Calculations on Y3Pd4In7 in C2/m with r2SCAN yield an interband part of Im ε(ω) at a photon energy of 0.5 eV of 81, an interband part of Im ε(ω) at a photon energy of 0.75 eV of 66, an interband part of Im ε(ω) at a photon energy of 1 eV of 45, an interband part of Im ε(ω) at a photon energy of 1.25 eV of 34, an interband part of Im ε(ω) at a photon energy of 1.5 eV of 28 and an interband part of Im ε(ω) at a photon energy of 2 eV of 17.
With r2SCAN, we obtain for Y2Rh2Sb in Immm an interband part of Im ε(ω) at a photon energy of 3 eV of 16 and an interband part of Im ε(ω) at a photon energy of 5 eV of 8.5.